DFT results

B8 BaO
functional: HSE06 (on a learned potential's structures, which DFT didn't relax again where its forces were small, with any size correction from that potential's own relaxations, and in HSE06's lattice)
remark: here with no correction for the supercell's size
activation energy for oxygen migration by the vacancy mechanism along the most favourable path, calculated with HSE06: 0.19 eV